Calculated properties

KNaB2O4 (R3) | GGA-PBEsol | volume of the conventional unit cell (hexagonal axes) 913.7 Å³ | number of atoms in the cell 72
FNaO₆Sr₆ (R-3, rhombohedral) | r²SCAN | volume of the conventional unit cell (hexagonal axes, 42 atoms) 711.1 Å³